Q: What does DFT (r2SCAN) give for Ni3Fe2O6 [C2/m, no. 12]?
A: The density ρ is 5.93 g cm⁻³, the decomposition energy ΔEd (compound minus competing phases) is 83 meV per atom and the energy of cohesion is 5.01 eV/atom.

Q: What does DFT (r2SCAN) give for ZnFe2RuO6 [R3, no. 146]?
A: The density ρ is 6.02 g cm⁻³, the decomposition energy ΔEd (compound minus competing phases) is 68 meV per atom and the energy of cohesion is 4.88 eV/atom.